First-principles data

Compound  Symmetry  System  Method  Result
Hf2Sb3Te  Cm  -  r2SCAN+rVV10  density 9.58 g/cm^3; E_compound − E_competing phases 26 meV/atom; E_coh 4.65 eV/atom; density of states at the Fermi level 0.38 per eV per atom
LaGaO3(100) (Pnma) grown on LaFeO3(100) (Pnma)  -  -  r2SCAN+rVV10  work of separation per unit area 2.94 J/m2; shortest interatomic distance across the interface 1.97 Å; interface dipole (ID) -0.113 eV
trigonal VHf2CN2  P3m1, trigonal  -  BEEF-vdW  D(E) averaged from about 0.4 eV below to about 0.4 eV above EF 0.412 states/eV per atom
TiNbO4  I-4m2  on the lattice of TiVO4  SCAN  D(E) averaged from about 0.2 eV below to about 0.2 eV above EF 0.642 states/eV per atom
monoclinic UPdSe4  P2/m, monoclinic  -  HSE  theoretical band gap 0.17 eV
triclinic RuHg2Br8  P-1, triclinic  -  HSE  theoretical band gap 1.29 eV
rhombohedral ZrBa4O6  R-3c, rhombohedral  (10-11) facet  r²SCAN  surface energy 0.81 J/m2
rhombohedral ordered PbSe0.8Te0.2  R3m, rhombohedral  same cell size and shape as Hg5Se4Te  r2SCANh+SOC  theoretical band gap 0.17 eV
monoclinic AuPdPt10  C2/m, monoclinic  -  PET-OMat-S (machine-learned potential)  formation enthalpy 0.01 eV/atom
monoclinic Nb2MnMg2O8  C2/c, monoclinic  300 K  r2SCAN+U  lattice thermal conductivity κL of an individual 100 nm crystallite along the a axis 2.9 W/m·K; single-grain lattice thermal conductivity κl (b axis, 100 nm grain) 3.4 W/m·K; lattice thermal conductivity κL of an individual 100 nm crystallite along the c axis 4.6 W/m·K
Hf0.259Ti0.741Se2  P-3m1, trigonal  random solid solution  r2SCAN+rVV10  formation enthalpy -1.36 eV/atom
CoNi2Pt  P4/mmm  -  r²SCAN  asymmetry parameter of the electric field gradient at Co 0.00; principal component of the electric field gradient at the nickel site -1.57 ×10²¹ V/m²; asymmetry parameter of the electric field gradient at Ni 0.70